Formula	Space group	Functional	Plasma energy in r2SCAN [eV]	Resistivity at 300 K of a square wire 8 nm wide in r2SCAN [μΩ cm]	Phonon-limited resistivity at 77 K by Ziman's formula in r2SCAN [μΩ cm]	Drude lifetime of the electrons at 300 K in r2SCAN [fs]	Rise of the phonon-limited resistivity with temperature at 300 K [% per K]	Ratio of the highest to the lowest resistivity by direction in r2SCAN
V3NiB5	Cmcm	r2SCAN	3.02	32.5	1.11	20.0	0.496	2.63